Simulation summary

At the r2SCAN+D4 level, Ag₂F₆Pt (space group R3̄, rhombohedral) shows a cell volume V (hexagonal axes) of 373.9 Å³ and a number of formula units Z of 3. At the PET-OMat-S (machine-learned potential) level, AgAlInLiS₄ (space group I4̄, tetragonal) shows a cell volume V (16 atoms) of 359.1 Å³. According to PET-OMAD-S+D3(BJ) (machine-learned potential), InScTe₃ (space group P3m1, trigonal) has a cell volume V of 156.0 Å³ and a number of formula units Z of 1. According to r2SCAN, SrSiCl6 (space group Fm-3m) has a cell volume V (32 atoms) of 1054 Å³ and a volume per atom of 32.93 Å³.